Within DFT-r2SCAN, MgSnSiO5 in No. 9 is found to have an average distance from the Sn site to its 6 nearest neighbors of 2.053 Å.